Computed values

AgGaGeS4 in I-4, No. 82 was studied in r2SCAN, where its energy above the convex hull equals 0.0 meV atom⁻¹, its crystal binding energy relative to isolated atoms equals 3.59 eV atom⁻¹ and its calculated density equals 3.95 g cm⁻³. Experimentally, AgGaGeS4 (orthorhombic, Fdd2) has a density of 3.9726 g/cm³ (X-ray density).
Within r2SCAN, the Pt2Mo-type MoNi2 (011) surface in Immm, No. 71 (terminated by Ni over Mo) is found to have a Δz of surface Ni (positive away from the slab center) of -0.07 Å.